Computed values

zircon-type CaCrO4
functional: r2SCAN+U
total spin moment per formula unit: 0.00 μB

KBaMoF6 (potassium barium molybdenum fluoride) in No. 63
functional: DFT-PBE
magnetic moment: 0.00 μB per formula unit

AgGaTeSe in No. 9
functional: DFT (r2SCAN)
total spin moment: 0.00 μB/formula unit

InSnCrF6 (indium tin chromium fluoride) in No. 143
functional: LDA+U+SOC
remark: another spin order may be lower
magnetic moment per formula unit: 3.00 μB

K2NbO3(OH) in No. 8
functional: PBE0
total magnetic moment: 0.00 μB per formula unit

Zr3BeSiB4 in No. 174
functional: DFT (r2SCAN)
magnetic moment per formula unit: 0.00 μB

Sc2MnFeAu8 intermetallic in No. 139
functional: HSEsol
remark: another spin order may be lower
total spin moment: 7.98 μB per formula unit

Fe4Rh5Cu intermetallic in No. 123
functional: DFT (r2SCAN)
total spin moment per formula unit: 18.40 μB

Rb4PaF10 (rubidium protactinium fluoride) in No. 12
functional: DFT (r2SCAN)
total magnetic moment per formula unit: 1.00 Bohr magnetons

Sc6CrTe2 (scandium chromium telluride) in No. 189
functional: DFT (r2SCAN)
net magnetic moment: 0.00 μB/formula unit

LaAu2Al in Fm-3m
functional: DFT (r2SCAN)
total spin moment per formula unit: 0.00 μB

CoPdGe (cobalt palladium germanide) in No. 129
functional: optB88-vdW
magnetic moment: 0.43 μB per formula unit